DFT results

- ordered In$_{0.25}$Ga$_{0.5}$Al$_{0.25}$As (#25), +2.4% biaxial strain in the (100) plane, other dimensions held: SevenNet-0 (machine-learned potential) frequency of the lowest Γ-point optical mode (negative values denote imaginary frequencies) 52.40 cm-1
- WC-type ZrS (P-6m2): DFT (PBEsol) frequency of the lowest Γ-point optical mode (negative values denote imaginary frequencies) 318.2 cm-1
- LiLaSTe (#166), -0.75% biaxial strain in the (10-10) plane: HSE06 hybrid DFT frequency of the lowest Γ-point optical mode (negative values denote imaginary frequencies) 52.90 cm-1
- triclinic copper tungstate: r2SCAN meta-GGA (remark: not the ground state) frequency of the lowest Γ-point optical mode (negative values denote imaginary frequencies) 94.04 cm-1
- Ni$_4$CoMn (#25), at 5 GPa: MEAM (force field) frequency of the lowest Γ-point optical mode (negative values denote imaginary frequencies) 111.0 cm-1
- calcium oxide (#194), +1.5% biaxial strain in the (0001) plane, other dimensions held: DFT (PBEsol) frequency of the lowest Γ-point optical mode (negative values denote imaginary frequencies) 171.4 cm-1, average ε$_∞$ 3.924, orientationally averaged refractive index in the long-wavelength limit 1.981, signed birefringence (n$_ε$ − n$_ω$) 0.034 [measured: unstrained CaO (Fm-3m): electronic permittivity 3.4 (from n squared); unstrained CaO (lime, cubic, Fm-3m): refractive index 1.837 (at 589 nm)]
- MnScKCl$_6$ (#149): HSE06 hybrid DFT frequency of the lowest Γ-point optical mode (negative values denote imaginary frequencies) 63.43 cm-1
- Bi1 Ir2 Sb1 Ti2 (P-4m2), in the Hf2Ir2BiSb lattice: PET-OMAD-S (machine-learned potential) frequency of the lowest Γ-point optical mode (negative values denote imaginary frequencies) 58.68 cm-1
- TiPt2S2Se4 (P3m1): r2SCAN+rVV10 frequency of the lowest Γ-point optical mode (negative values denote imaginary frequencies) 26.23 cm-1
- CuRuP (#216), on the lattice of RuPdP: SOGGA frequency of the lowest Γ-point optical mode (negative values denote imaginary frequencies) 198.2 cm-1
- NbZrP$_2$ (#160): MACE-MPA-0 (machine-learned potential) frequency of the lowest Γ-point optical mode (negative values denote imaginary frequencies) 115.8 cm-1
- ottemannite (tin sesquisulfide): PET-MAD-S 1.6 (machine-learned potential) frequency of the lowest Γ-point optical mode (negative values denote imaginary frequencies) 29.21 cm-1
- L12 Pt$_3$Fe (#221), +1.5% uniaxial strain along [110]: MACE-MPA-0 (machine-learned potential) (remark: not the ground state) frequency of the lowest Γ-point optical mode (negative values denote imaginary frequencies) 110.4 cm-1
- CuNiTiSi$_2$ (#119), on the lattice of ZrNiCuSi2: HISS frequency of the lowest Γ-point optical mode (negative values denote imaginary frequencies) 139.4 cm-1
- In$_3$Zr (#139), -1.2% biaxial strain in the (001) plane: PET-MAD-S 1.6 (machine-learned potential) frequency of the lowest Γ-point optical mode (negative values denote imaginary frequencies) 89.59 cm-1
- Rh5Ge3 (Cmmm), on the lattice of Rh5Sn3: PET-OMat-S (machine-learned potential) frequency of the lowest Γ-point optical mode (negative values denote imaginary frequencies) -92.60 cm-1
- Al$_6$P$_2$AsSb$_3$ (#156): DFT (PBEsol) frequency of the lowest Γ-point optical mode (negative values denote imaginary frequencies) 35.46 cm-1, isotropic average of the lattice thermal conductivity tensor at 300 K 17.00 W/(m·K), 300 K lattice thermal conductivity (LTC) transverse to the c axis 20.73 W/(m·K), mean phonon thermal conductivity κ$_{ph}$ at 300 K, excluding phonon-isotope scattering 17.14 W/(m·K)
- CaMgGe2Al (I-4m2): MACE-MPA-0 (machine-learned potential) frequency of the lowest Γ-point optical mode (negative values denote imaginary frequencies) 81.44 cm-1
- bromine trifluoride (#36): rVV10 frequency of the lowest Γ-point optical mode (negative values denote imaginary frequencies) 52.14 cm-1
- RuNi$_2$Mo (#123): HSE06 hybrid DFT frequency of the lowest Γ-point optical mode (negative values denote imaginary frequencies) 121.0 cm-1
- MnGe$_4$S$_2$Se$_3$ (#160): DFT (PBEsol) (remark: not the ground state) frequency of the lowest Γ-point optical mode (negative values denote imaginary frequencies) 40.95 cm-1
- ordered AlP$_{0.4}$As$_{0.2}$Sb$_{0.4}$ (#160): MACE-MPA-0 (machine-learned potential) frequency of the lowest Γ-point optical mode (negative values denote imaginary frequencies) 45.53 cm-1
- ScCu2GaO4 (P-3m1), at 4 GPa: DFT (PBEsol) frequency of the lowest Γ-point optical mode (negative values denote imaginary frequencies) 40.10 cm-1, isotropic average of the lattice thermal conductivity tensor at 300 K 13.10 W/(m·K), 300 K lattice thermal conductivity (LTC) transverse to the c axis 11.48 W/(m·K), κ$_{ph}$ ∥ c at 300 K 16.34 W/(m·K), mean phonon thermal conductivity κ$_{ph}$ at 300 K, excluding phonon-isotope scattering 13.28 W/(m·K)
- Hg2Ag3 (C2/m), on the lattice of Au2Ag3: DFT (PBEsol) frequency of the lowest Γ-point optical mode (negative values denote imaginary frequencies) 80.66 cm-1
- ordered Sc$_{0.25}$In$_{0.5}$Al$_{0.25}$N (#65), at 6 GPa: r2SCAN meta-GGA frequency of the lowest Γ-point optical mode (negative values denote imaginary frequencies) 120.7 cm-1
- Ta2WV2C5 (P3m1): DFT (PBEsol) frequency of the lowest Γ-point optical mode (negative values denote imaginary frequencies) 62.49 cm-1
- In3GaSe3S (R3m): HSE06+D3(BJ) frequency of the lowest Γ-point optical mode (negative values denote imaginary frequencies) 22.23 cm-1
- Ga$_3$Sc$_2$La (#123), -0.8% biaxial strain in the (001) plane: PET-OMAD-S (machine-learned potential) frequency of the lowest Γ-point optical mode (negative values denote imaginary frequencies) 80.24 cm-1
- AlAu$_3$ (#123): optPBE-vdW frequency of the lowest Γ-point optical mode (negative values denote imaginary frequencies) 10.87 cm-1
- TiSi3C4 (P3m1), at 5 GPa: DFT (PBEsol) frequency of the lowest Γ-point optical mode (negative values denote imaginary frequencies) 101.4 cm-1, isotropic average of the lattice thermal conductivity tensor at 300 K 130.4 W/(m·K), 300 K lattice thermal conductivity (LTC) transverse to the c axis 171.2 W/(m·K), κ$_{ph}$ ∥ c at 300 K 48.75 W/(m·K), mean phonon thermal conductivity κ$_{ph}$ at 300 K, excluding phonon-isotope scattering 147.8 W/(m·K)
- AgYBaSSe$_2$ (#63): PET-MAD-S 1.6+D3(BJ) (machine-learned potential) frequency of the lowest Γ-point optical mode (negative values denote imaginary frequencies) 55.13 cm-1, isotropic average of the lattice thermal conductivity tensor at 300 K 2.443 W/(m·K), mean phonon thermal conductivity κ$_{ph}$ at 300 K, excluding phonon-isotope scattering 2.462 W/(m·K)
- L12 GaPt$_3$: r2SCAN meta-GGA frequency of the lowest Γ-point optical mode (negative values denote imaginary frequencies) 89.39 cm-1